Calculated properties

* orthorhombic GaHf2In (space group Amm2): r²SCAN cell volume 161.2 Å³, number of formula units Z 2, volume per atom 20.14 Å³